DFT results

| Crystal | Space group | Method | Result |
|---|---|---|---|
| orthorhombic RbMn2Cl5 | Cmcm, #63 | r²SCAN+U+rVV10 | RMS atomic displacement (Cl, a axis, 298 K) 0.145 Å; b-axis RMS displacement of Cl at 298 K 0.129 Å; root-mean-square displacement of chlorine along the c axis at 298 K 0.134 Å |
| LaSc3S6 | P21/m | r²SCAN | RMS atomic displacement (La, a axis, 298 K) 0.083 Å; b-axis RMS displacement of La at 298 K 0.069 Å; root-mean-square displacement of lanthanum along the c axis at 298 K 0.080 Å; RMS atomic displacement (Sc, a axis, 298 K) 0.092 Å; b-axis RMS displacement of Sc at 298 K 0.085 Å; root-mean-square displacement of scandium along the c axis at 298 K 0.089 Å |